{"compound": "CuGa3S5", "space_group": "C2", "method": "DFT (r2SCAN)", "volume of the unit cell (Z = 4) [Å³]": 733.0}
{"compound": "monoclinic SrPb5Se6", "space_group": "C2/m", "method": "DFT (PBEsol)", "volume of the unit cell [Å³]": 689.3, "number of formula units Z": 2}
{"compound": "tetragonal V4Al3", "space_group": "I4/mmm", "method": "DFT (r2SCAN)", "unit cell volume [Å³]": 198.7, "number of atoms in the cell": 14}
{"compound": "trigonal Zn2N", "space_group": "P-3m1", "method": "DFT (r2SCAN)", "conventional cell volume (9 atoms) [Å³]": 114.5}
{"compound": "tetragonal La6Ge3N2", "space_group": "I4/mmm", "method": "DFT (r2SCAN)", "unit-cell volume (22 atoms) [Å³]": 599.9}
{"compound": "monoclinic Li11FeW7O28", "space_group": "Cm", "method": "r2SCAN+U", "volume of the unit cell (94 atoms) [Å³]": 1163}
{"compound": "orthorhombic TaW4Ti", "space_group": "Cmm2", "method": "MACE-MPA-0 (machine-learned potential)", "cell volume V (Z = 2) [Å³]": 198.1}
{"compound": "rhombohedral FeAsO3", "space_group": "R-3", "method": "r2SCAN+U+rVV10", "unit-cell volume (hexagonal axes, Z = 6) [Å³]": 401.4}
{"compound": "monoclinic YSc2In3Se6", "space_group": "C2/m", "method": "MACE-MPA-0 (machine-learned potential)", "cell volume [Å³]": 646.7, "number of atoms in the cell": 24}
{"compound": "trigonal Ni2H3", "space_group": "P-3m1", "method": "DFT (r2SCAN)", "volume of the conventional unit cell (5 atoms) [Å³]": 28.80, "volume per atom [Å³]": 5.760}
{"compound": "Sr2CaInO", "space_group": "P4/mmm", "method": "WC", "cell volume [Å³]": 128.2, "number of atoms in the cell": 5}
{"compound": "trigonal In2Al6Sb5As3", "space_group": "P3m1", "method": "r2SCAN+rVV10", "unit cell volume [Å³]": 449.5, "number of atoms in the cell": 16}
{"compound": "rock-salt hafnium nitride", "space_group": "Fm-3m", "method": "RPBE", "unit cell volume [Å³]": 94.81, "number of formula units Z": 4}
{"compound": "CoAlSi", "space_group": "Pnma", "method": "DFT (r2SCAN)", "cell volume [Å³]": 159.3, "number of atoms in the cell": 12, "volume per atom [Å³]": 13.27}
{"compound": "Na3AgS2", "space_group": "Ibam", "method": "r2SCANh", "conventional cell volume [Å³]": 553.0, "number of atoms in the cell": 24}
{"compound": "diamond (carbon)", "method": "Tersoff (force field)", "unit cell volume [Å³]": 45.34, "number of atoms in the cell": 8}
{"compound": "AgHBrF", "space_group": "Cmc21", "method": "r2SCAN+rVV10", "cell volume V [Å³]": 275.4, "number of atoms in the cell": 16}
{"compound": "orthorhombic HfVMo2N2", "space_group": "Amm2", "method": "DFT (PBEsol)", "unit cell volume [Å³]": 148.2, "number of formula units Z": 2, "volume per atom [Å³]": 12.35}
{"compound": "orthorhombic Y2Fe2Rh2IrB4", "space_group": "Fmmm", "method": "DFT (r2SCAN)", "unit cell volume (44 atoms) [Å³]": 555.3}
{"compound": "tetragonal Cu3NbO4", "space_group": "I-42m", "method": "DFT (r2SCAN)", "unit-cell volume [Å³]": 197.6, "number of formula units Z": 2}
{"compound": "triclinic Cu16Cd7InCmSn7Te24S8", "space_group": "P1", "method": "r2SCAN+rVV10", "cell volume V (64 atoms) [Å³]": 1748}
{"compound": "orthorhombic lead hafnate", "space_group": "Amm2", "method": "DFT (PBE)", "unit cell volume (Z = 2) [Å³]": 145.6}
{"compound": "rhombohedral potassium iodate", "space_group": "R3c", "method": "DFT (r2SCAN)", "unit-cell volume (hexagonal axes) [Å³]": 531.6, "number of formula units Z": 6}
{"compound": "monoclinic Cu2CdGeSeS3", "space_group": "Cm", "method": "DFT (r2SCAN)", "unit-cell volume (16 atoms) [Å³]": 328.8, "volume per atom [Å³]": 20.55}